First-principles data

Formula; Space group; Case; Method; Remark; Result; experiment
Bi2 Sb1 Sr4; #122; -; r²SCAN+rVV10; -; "quadrupole coupling size (Bi) 145 MHz; highest NQR line (Bi) 23.8 MHz; field gradient Vzz (Sb) 5.33 ×10²¹ V/m²; field gradient's asymmetry (Sb) 0.00; quadrupole coupling size (Sb) 70.0 MHz; highest NQR line (Sb) 21.0 MHz"; -
NaRhO₂(101̄4) [R3̄m] grown on AgInTe₂(001) [I4̄2d]; -; -; r²SCAN+rVV10; -; "work of separation 0.95 J/m²; shortest distance across 2.25 Å; interface dipole -1.76 eV"; -
Ga4 Mg1; #139; -; DFT (r2SCAN); -; "absorption of a small sphere in water (400 to 700 nm) 6.6 μm²/μm³; absorption of a small sphere in water (700 to 1350 nm) 3.2 μm²/μm³"; -
Ga3Te3I; Pnma; -; r²SCAN+rVV10; -; "elastic constant (C11) 29.0 GPa; elastic constant (C12) 10.3 GPa; elastic constant (C13) 11.7 GPa; elastic constant (C22) 69.4 GPa; elastic constant (C23) 7.4 GPa; elastic constant (C33) 22.7 GPa"; -
B2 Ta1 W1; #11; (211̄) surface; DFT (r2SCAN); on (21−1), next to Ta and W, at a higher saddle than the lowest, with the bond at 1.23 Å; transition-state energy for splitting N2 in r2SCAN 0.45 eV; -
Au2 F8 Pt1; #2; -; r²SCAN+rVV10; -; "rms displacement along one axis at 298 K (Pt) 0.095 Å; rms displacement along one axis at 298 K (Au) 0.100 Å; rms displacement along one axis at 298 K (F) 0.135 Å"; -
Cd1 Ga4 P4 S1; #160; -; DFT (r2SCAN); -; hydrostatic bulk modulus 81.5 GPa; -
rock-salt MgS; #225; -; MACE-MPA-0 (a learned potential that was trained on PBE), at its own relaxed structure and not DFT's; -; energy of formation -1.4 eV per atom; formation enthalpy -347 kJ/mol (298 K)
Au1 Ir5 Y6; #71; -; DFT (r2SCAN); -; "shear modulus 44.6 GPa; Young's modulus 120 GPa; Poisson ratio 0.35; density 11.5 g/cm³; hydrostatic bulk modulus 131 GPa; universal anisotropy index 0.18"; -
Al1 Ba1 In1 Te4; #125; -; DFT (r2SCAN); -; energy of formation -1.0 eV per atom; -
scheelite-type LiHoF₄; -; -; DFT (r2SCAN); -; "electron mass (in the ab plane) 0.58 m_e; electron mass (along c) 0.64 m_e"; -
Heusler Cu₂HfAl; -; -; DFT (r2SCAN); -; mean interband ε2 from 800 to 2500 nm 9.4; -
Cu3 Rb1 S2; #12; -; HSE06 + spin-orbit coupling; -; undoped carriers of each sign (900 K) 5.1e+15 per cm³; -
crystalline V3Ta on amorphous Al2O3 with 7 O/nm² between them; -; -; DFT (r2SCAN); "a learned potential made the glass; this method failed its lab check"; effective work function 4.223 eV; -
Ge1 S4 Sr1 Zn1; #82; -; vdW-DF-cx; -; hole mass (harmonic mean over directions) 0.936 m_e; -
NaAlB14; Imma; -; r²SCAN shifted to the HSE06 gap; -; "calculated onset above band gap 0.86 eV; onset of direct absorption at 10 per μm 3.74 eV; direct absorption at 589 nm 0.00 per μm; efficiency of an ideal solar cell 0.5 μm thick by direct absorption 2.7 %"; -
B4 P5 Sc1; #82; -; DFT (r2SCAN); -; energy of formation -0.3 eV per atom; -
Ga5 La1 Pd2; #71; -; DFT (r2SCAN); -; "plasma frequency 5.01 eV; rms Fermi velocity 7.86 ×10⁵ m/s; resistivity times mean free path 16.1 ×10⁻¹⁶ Ω m²; lowest plasma frequency 4.28 eV; highest plasma frequency 5.45 eV; resistivity times mean free path along best axis 14.3 ×10⁻¹⁶ Ω m²"; -
Sr3Ac2N4; C2/m; -; DFT (r2SCAN); -; "mean Bader charge (Sr) 1.40 e; mean Bader charge (Ac) 1.66 e; mean Bader charge (N) -1.88 e"; -
Rb3PdH5; P4/mbm; Rb on Pd's site, in equilibrium with the phases into which the crystal would decompose; r²SCAN with HSE06 band edges; -; formation energy with Fermi level in mid gap 1.57 eV; -
Cl12 Cs4 In1 Mn3; #229; -; r²SCAN+U+rVV10; -; net moment 0.0 μB per atom; -
LiMg2Ti4VN8; P-4m2; double counting: following, bands: pbesol, kelvin: 600; PBEsol+DMFT at 600 K, paramagnetic; -; "paramagnet's gap by DMFT 0.0 eV; mass enhancement by DMFT 1.73; electronic heat capacity coefficient γ by DMFT, per formula unit 19.9 mJ/(mol K²); paramagnet's largest lasting local moment along one axis by DMFT 0.80 μB; largest instantaneous local moment along one axis by DMFT 1.84 μB"; -
CsCl-type SrTe; #221; at p = 1 GPa; DFT-PBEsol; -; volume 32 Å³ per atom; -
As2 Fe1 Ir1 Mg2; #2; -; DFT (r2SCAN); -; energy of formation -0.4 eV per atom; -
HgP2; R3m; -; HSE06 + spin-orbit coupling; -; "undoped carriers of each sign (600 K) 2.4e+17 per cm³; undoped carriers of each sign (900 K) 3.8e+18 per cm³"; -
CaGaTaO5; C2/c; electrons; HSE06 + spin-orbit coupling; -; highest power factor over relaxation time (with a coefficient of at least 100 microvolt per K, 300 K) 4.3 ×10¹⁰ W/(m K² s); -
LaCu₂(101̄1) [P6/mmm] grown on La₂Si₂O₇(001) [P2₁/c]; -; -; r²SCAN+rVV10; -; "shortest distance across 2.19 Å; interface dipole -0.27 eV"; -
Hg1 Sn1 Sr1; #186; +1% [0001] uniaxial strain; DFT (r2SCAN); -; volume 29 Å³ per atom; -
Bi1 K1 O8 Te2; #15; -; DFT (r2SCAN); -; "hole mass (at 9° from a) 1.4 m_e; hole mass (along b) 1.5 m_e; hole mass (at 9° from the normal to the ab plane) 2.4 m_e"; -
Ca1 Cu1 Pt1 Sr1; #216; using the SrCaPtAu cell parameters; DFT (r2SCAN); -; "density of states within about 0.2 eV of the Fermi level 0.527 states/eV per atom; mean Fermi velocity 6.059 10⁵ m/s; Drude plasma energy (mean over directions) 5.009 eV; resistivity times mean free path, ρλ (mean over directions) 13.87 10⁻¹⁶ Ω m²"; -
Al1 B1 Ca1 Ni3; #191; -; DFT (r2SCAN); -; "wavelength (dip in reflectance) 400 nm; reflectance (dip in reflectance) 35 %"; -
Fe1 Mo1 Ti2; #123; -; DFT (r2SCAN); -; bulk modulus 190 GPa; -